Simulation summary

According to derived from AMSET without the carriers' screening of phonons (r²SCAN's bands fitted to HSE06's, with spin-orbit coupling), and from the phonons' Boltzmann equation (r²SCAN+rVV10), monoclinic GeK₂Se₄ (P2₁/c) has a peak figure of merit with holes at 600 K for the lattice scaled from 300 K of 0.106.

At the r²SCAN+SOC level, Sn3Si4 (R-3m) shows a density of states within about 0.4 eV of the Fermi level of 0.036 states/eV per atom.

At the HSE06 hybrid DFT level, MnPt4CoNi3 (Imm2) (+3% biaxial strain in the (001) plane, other dimensions held) shows a net magnetic moment of 1.2 μB per atom.

According to r²SCAN with HSE06 band edges, VIr on AlN(0001) (remark: this method failed its lab check) has an electron barrier of 3.27 eV and a hole barrier of 2.34 eV.